Calculated properties

When LuTlGeTe3 in P21/m is calculated with r2SCAN+rVV10, the Ge 4s orbital occupancy per atom is 1.7, the occupied Ge 4s band centre relative to the VBM is -7.68 eV, the Ge 4p orbital occupancy per atom is 2.3, the Te 5s orbital occupancy per atom is 1.7, the occupied Te 5s band centre relative to the VBM is -10.88 eV and the Te 5p orbital occupancy per atom is 4.4.
When ReAgCl4 in P-1 is calculated with r2SCAN+rVV10, the Ag 4d orbital occupancy per atom is 9.9, the occupied Ag 4d band centre relative to the VBM is -2.20 eV, the Re 5d orbital occupancy per atom is 5.2, the occupied Re 5d band centre relative to the VBM is -3.39 eV, the Cl 3p orbital occupancy per atom is 5.4 and the occupied Cl 3p band centre relative to the VBM is -3.34 eV.